Calculations on tetragonal Li2MnF4 (P4122) with HSE06, on the structure from r²SCAN+U yield an electronic permittivity of 2.05.
With HSE06 + spin-orbit coupling, we obtain for AlAs/In0.125Ga0.875As0.6875P0.3125 on GaAs(001) an electron barrier from the first layer into the second of -0.063 eV, a hole barrier from the first layer into the second of -0.469 eV, a computed first layer's gap of 1.971 eV and a computed second layer's gap of 1.439 eV.
With r²SCAN+rVV10, we obtain for rhombohedral Rb2K2BeAs2 (R-3m) an electron mass (in the ab plane) of 0.29 m_e and an electron mass (along c) of 0.30 m_e.
Calculations on rhombohedral CdInAsS (R3m) with r2SCAN meta-GGA yield a hole mass (harmonic mean over directions) of 0.121 m_e.
With r2SCAN meta-GGA, we obtain for tetragonal Au7GaBi2 (P-4m2) a width of hyperbolic range of 0.00 eV and a mean interband ε2 from 800 to 2500 nm of 67.
With r2SCAN meta-GGA, we obtain for orthorhombic Ni8Sn2Ge (Immm) a permittivity at 633 nm (ε1) of -7.0 and a permittivity at 633 nm (ε2) of 15.
With GW (G0W0 from HSE06), we obtain for NaP3O8 (C2/m) a computed band gap of 8.66 eV.
Calculations on monoclinic Na4Cu2I5Cl (C2/m) with AM05 yield a computed smallest direct gap of 1.967 eV.